Computed values

At the r2SCAN+rVV10 level, R-3m Sr3P2O8(01-12) on P42/nmc ZrO2(100) shows a work of separation of 1.76 J/m², a shortest film–substrate distance of 2.17 Å and an interface dipole potential step ΔV of -0.97 eV.

At the r2SCANh level, Mg3ZnSi3As6Se (space group R3) shows a cell volume per atom of 23.1 A^3/atom.

At the DFT-HSE06 level, the lutetium bismuth oxide LuBiO3 (space group #161) shows a computed electronic band gap of 4.25 eV.

At the r2SCAN+rVV10 level, the zinc tin telluride Zn2SnTe4 (space group #111) (T/K = 600) shows a 50% thermal conductivity accumulation frequency of 34 cm⁻¹ and a 90% thermal conductivity accumulation frequency of 64 cm⁻¹.

At the r2SCAN+rVV10 level, the sodium uranium oxide Na8UO6 (space group #148) (T/K = 600) shows a phonon frequency at 50% of cumulative κ_lat (grain size 100 nm) of 47 cm⁻¹ and a phonon frequency at 90% of cumulative κ_lat (grain size 100 nm) of 138 cm⁻¹.

According to DFT-r2SCAN, a disordered solid solution of Al0.933Sc0.067N (space group #186) has a cell volume per atom of 10.6 A^3/atom.

According to r2SCAN+U, the sodium indium molybdenum fluoride Na2InMoF8 (space group #65) has an electron effective mass along [001] of 0.67 m_0, a conduction-band effective mass along a of 0.79 m_0 and an electron effective mass along [010] of 0.90 m_0.

According to DFT-r2SCAN, Ca2PF (space group #59) has an occupation n_3p per P atom of 5.0, a VBM-referenced center of mass of the occupied P 3p partial DOS of -1.61 eV, an occupation n_2p per F atom of 5.8 and a VBM-referenced center of mass of the occupied F 2p partial DOS of -7.44 eV.

At the DFT-r2SCAN level, ordered IrIn0.2Ga0.8 (space group #123) shows a shear modulus of elasticity of 78.7 GPa, a tensile modulus of 212 GPa, a ν of 0.35, a theoretical density of 15.6 g/cm^3, a bulk modulus B of 230 GPa and an A^U of 0.20.

At the vdW-DF2 level, B substituting for Ge in Zn2GeO4 (space group #141) (substitution level 1/4) shows a computed E_LUMO − E_HOMO of 0.000 eV.

According to DFT-r2SCAN, the neodymium ruthenium germanide Nd2Ru3Ge5 (space group #72) has a ⟨q_Bader⟩(Nd) of 1.57 e, a ⟨q_Bader⟩(Ru) of -0.68 e and a ⟨q_Bader⟩(Ge) of -0.22 e.

According to r2SCAN+rVV10, Pm-3m Ti3AlN(110)/Pm-3m BaSnO3(110), fit 2 has a shortest film–substrate distance of 1.87 Å and an interface dipole potential step ΔV of -0.741 eV.

According to DFT-r2SCAN, Sc3P (space group Pnma) (remark: without LO-TO splitting) has a highest Γ-point phonon frequency of 332 cm⁻¹.

At the DFT-r2SCAN level, the yttrium cobalt tin germanide YCo4Sn2Ge4 (space group #121) shows an occupation n_4d per Y atom of 2.2, an occupied Y 4d band center relative to the Fermi level of -3.39 eV, an occupation n_3d per Co atom of 8.1, an occupied Co 3d band center relative to the Fermi level of -2.10 eV, an occupation n_5s per Sn atom of 1.4 and an occupied Sn 5s band center relative to the Fermi level of -8.17 eV.

According to HSE06+SOC, the Al0.25Ga0.75N/Al0.625Ga0.375N interface on GaN(0001) (remark: this method failed a lab check: barrier for holes) has an Ev(Al0.25Ga0.75N) - Ev(Al0.625Ga0.375N) of 0.174 eV.

According to DFT-r2SCAN, the gadolinium magnesium copper arsenide GdMgCuAs2 (space group #156) has a computed electronic band gap of 0.56 eV.

According to r2SCAN+U, the silver manganese vanadium oxide AgMnV2O7 (space group #5) has a computed electronic band gap of 0.65 eV.

At the DFT-r2SCAN level, La2TeO5 (space group #14) shows an occupation n_5p per Te atom of 1.9, a VBM-referenced center of mass of the occupied Te 5p partial DOS of -4.79 eV, an occupation n_2p per O atom of 4.8 and a VBM-referenced center of mass of the occupied O 2p partial DOS of -2.58 eV.

At the r2SCAN+rVV10 level, HfPt2Si2 (space group I4/mmm) shows a density of states within about 0.2 eV of the Fermi energy of 0.565 states/eV per atom.

According to r2SCAN+rVV10, NaGdTe2 (space group R-3m) has a conduction-band density-of-states effective mass of 0.93 m_0, a CB effective density of states at 300 K of 2.3e+19 cm⁻³, a separation between the lowest conduction band and the next one of the same spin of 0.30 eV, a hole effective mass mh* of 0.65 m_0, a DOS effective mass m*_DOS (holes) of 1.2 m_0 and an effective density of states for holes at T = 300 K of 3.1e+19 cm⁻³.

At the DFT-PBEsol level, an isolated sheet of GaB3N2P2 (uniaxially strained in-plane by +2%, normal to a shortest lattice vector) (remark: doubtful) shows a conduction band minimum below the vacuum level of 3.65 eV.

At the r2SCAN with HSE06 band edges level, a Bi self-interstitial in Bi6HfO8(PO4)2 (space group #5) shows a ZPL for capture of a valence-band hole (initial charge state +2) of 2.57 eV, a dFC (hole capture, initial charge state +2) of 0.74 eV, an average phonon energy for hole capture in charge state +2 of 52 meV, a lower limit of the Huang-Rhys parameter for hole capture at q = +2 of 14.3, a classical hole capture barrier (q = +2) of 1.15 eV and a luminescence band maximum for radiative capture of a hole by the defect with charge +2 of 1.84 eV.

At the DFT-PBEsol level, HfZr2SiO8 (space group #111) shows a single-crystal elastic constant C33 of 394.9 GPa, a single-crystal elastic constant C44 of 86.10 GPa, a Poisson's ratio from the Hill-averaged bulk and shear moduli of 0.323, a longitudinal sound velocity vl (polycrystalline) of 7.345 km/s, a vt (polycrystal) of 3.759 km/s and a θD from the mean sound velocity of 573.9 K.

According to r2SCAN+rVV10, the potassium copper indium chloride KCuInCl5 (space group #15) has a ⟨q_Bader⟩(K) of 0.87 e, a ⟨q_Bader⟩(Cu) of 0.70 e, a ⟨q_Bader⟩(In) of 1.71 e and a ⟨q_Bader⟩(Cl) of -0.66 e.